Calculated properties

Compound; Space group; Theory; Result
Hg₂NCl; P6₃/mmc; DFT (r2SCAN); "cell volume V 424.4 Å³; number of formula units Z 4; volume per atom 26.53 Å³"
Ga₂AlAsN₂; C222₁; DFT (r2SCAN); "volume of the unit cell 342.7 Å³; number of formula units Z 4"
zirconium nickel germanide ZrNi₂Ge; P6₃/mmc; DFT (r2SCAN); "cell volume V 113.9 Å³; number of atoms in the cell 8"
intermetallic TiNiCuZn; F4̄3m; DFT (PBEsol); "unit cell volume 200.1 Å³; number of formula units Z 4"
K₃Ta(O₂)₄; I4̄2m; DFT (r2SCAN); unit cell volume (24 atoms) 360.5 Å³
intermetallic VRh₃; R3̄m; r2SCAN+SOC; "unit cell volume (hexagonal axes) 161.3 Å³; number of formula units Z 3"
MnFeHfGe2; I-4m2; DFT (PBEsol); "unit cell volume 145.6 Å³; number of atoms in the cell 10"
Ba2Zn4InGa3; P-4m2; DFT (r2SCAN); "volume of the unit cell 227.7 Å³; number of formula units Z 1"
HfZrPt12In2; I4/mmm; DFT (r2SCAN); "volume of the unit cell 517.5 Å³; number of formula units Z 2; volume per atom 16.17 Å³"
zirconium tantalum niobium nitride Zr₄TaNbN₆; P6̄m2; DFT (r2SCAN); unit cell volume (12 atoms) 138.4 Å³
half-Heusler TiIrSb; -; DFT (PBEsol); conventional cell volume (12 atoms) 227.6 Å³
intermetallic Fe₂CoNiPt₂; Amm2; EAM (force field); "unit cell volume 141.7 Å³; number of atoms in the cell 12"
RbKLi₂Cd₂Te₄; C222; hybrid DFT (HSE06); "cell volume V 646.0 Å³; number of atoms in the cell 20; volume per atom 32.30 Å³"
hafnium titanium telluride HfTiTe₄; P4̄m2; DFT (r2SCAN); cell volume (6 atoms) 173.4 Å³
Zr₂N₂O; C2/m; DFT (r2SCAN); "unit cell volume 280.7 Å³; number of formula units Z 4; volume per atom 14.04 Å³"
intermetallic MgPtPb; F4̄3m; r2SCAN+rVV10; "unit cell volume 263.5 Å³; number of formula units Z 4; volume per atom 21.96 Å³"
intermetallic Ti₃W₂Al; P4/mmm; r2SCAN+SOC; "conventional cell volume 96.44 Å³; number of formula units Z 1"
radium copper hydride RaCuH₂; I4/mcm; DFT (r2SCAN); unit cell volume (16 atoms) 275.8 Å³
intermetallic CaLaPt₂Zn₂; P3̄m1; MACE-MPA-0 (machine-learned potential); "unit cell volume 132.1 Å³; number of formula units Z 1"
intermetallic ErRhIn; P6̄2m; DFT (r2SCAN); unit cell volume (9 atoms) 185.3 Å³
SiGa; I4̄m2; PET-OMat-S (machine-learned potential); cell volume (Z = 2) 69.00 Å³
cerium tantalum carbide Ce₂Ta₂C₃; C2/m; DFT (PBEsol); cell volume V (Z = 2) 203.4 Å³
RbAlH2; Cmcm; r2SCAN+rVV10; "cell volume V 333.8 Å³; number of atoms in the cell 16"
Sc₂GeS; P6₃/mmc; vdW-DF3-opt2; "cell volume V 154.0 Å³; number of formula units Z 2; volume per atom 19.25 Å³"